First-principles data

We ran HSE06 on orthorhombic WMoO6 in Pmn2_1 and found that its calculated energy gap is 2.6 eV.
When tetragonal LiInTe2 in I-42d (lattice fixed to that of LiGaTe2) is calculated with HSE06@PBE, the calculated energy gap is 2.3 eV. In experiments on unstrained LiInTe2 (tetragonal, I-42d), the band gap is 1.5 eV (direct).
When La4Rh3Pt in Pmm2 is calculated with r2SCAN, the calculated energy gap is 0.0 eV.
When monoclinic Bi2HgO4 in C2/m is calculated with HSE06, the calculated energy gap is 3.2 eV.